Computed values

NaPbCrF6 in P-31c / DFT-HSE06 / calculated minimum vertical gap between the valence and conduction bands 5.31 eV / calculated SOC-corrected band gap 5.00 eV
I4/mmm OsAl2(001)/P42/mnm SnO2(100) / r²SCAN+rVV10 with HSE06 band edges / valence-band offset (OsAl2 minus SnO2) 2.95 eV / conduction-band offset (OsAl2 minus SnO2) 1.13 eV
La4N2S3 in C2/m, for T = 300 K / r²SCAN+rVV10 / phonon thermal conductivity along the a axis 4.7 W/(m·K) / phonon thermal conductivity along b 8.7 W/(m·K) / lattice thermal conductivity along [001] 6.0 W/(m·K)
YSc4Se5 in Immm / DFT-r2SCAN / T_lum (film thickness 10 nm) 77 % / width of the hyperbolic frequency range 0.00 eV / average interband contribution to Im(ε) in the 800–2500 nm range 3.3